Computed values

Crystal, Space group, observed, Theory, Remark, Result
monoclinic yttrium oxide (Y2O3), -, "Y2O3 (cubic, Ia-3): standard entropy 99 J/(mol K) (298 K)", r²SCAN, -, S_vib(50 K) 6.0 J/(mol K); S_vib(100 K) 24.5 J/(mol K); S_vib(200 K) 67.5 J/(mol K); S_vib(298 K) 104.0 J/(mol K); S_vib(600 K) 181.5 J/(mol K); S_vib(1000 K) 243.0 J/(mol K)
"Ni-Si metallic glass (33 at.% Si, balance Ni)", -, -, r²SCAN, a learned potential made the glass, DOS at EF 0.48 per eV per atom; bare Sommerfeld coefficient 1.3 ×10⁻⁴ k_B/K per atom
CrNb2B2, #127, -, r²SCAN, -, energy above the convex hull 23 meV/atom; cohesive energy 6.40 eV per atom; density of states at the Fermi energy 0.27 per eV per atom; Sommerfeld parameter γ from the bare DOS at EF 3.20 mJ/(mol K²); theoretical density 7.54 g cm⁻³
GaRu5Zr2B2, #127, -, r²SCAN, -, energy above the convex hull 0.0 meV/atom; cohesive energy 6.49 eV per atom; density of states at the Fermi energy 0.58 per eV per atom; Sommerfeld parameter γ from the bare DOS at EF 13.7 mJ/(mol K²); theoretical density 9.71 g cm⁻³
Hf3TiV8, Cm, -, r²SCAN, -, energy above the convex hull 56 meV/atom; cohesive energy 5.04 eV per atom; density of states at the Fermi energy 1.43 per eV per atom; Sommerfeld parameter γ from the bare DOS at EF 40.6 mJ/(mol K²); theoretical density 8.43 g cm⁻³; formation energy with SOC 0.047 eV per atom
Zn2TeSe, #160, -, r²SCAN+rVV10, -, Cv (T = 50 K) 37.2 J/(mol K); Cv (T = 100 K) 70.4 J/(mol K); Cv (T = 200 K) 90.4 J/(mol K); Cv (T = 298 K) 95.2 J/(mol K); Cv (T = 600 K) 98.8 J/(mol K); Cv (T = 1000 K) 99.2 J/(mol K)
TaTi5SiC3, #156, -, PBEsol+DMFT, -, γ 20.63 mJ/(mol K²)
RuLa2Si, #160, -, r²SCAN+rVV10, -, energy above the convex hull 122 meV/atom; cohesive energy 5.53 eV per atom; density of states at the Fermi energy 0.71 per eV per atom; Sommerfeld parameter γ from the bare DOS at EF 6.68 mJ/(mol K²); theoretical density 5.82 g cm⁻³